Calculated properties

* TaW₃B₄ in Pmm2: r²SCAN absorptive part of the interband relative permittivity at 3 eV 13, absorptive part of the interband relative permittivity at 5 eV 13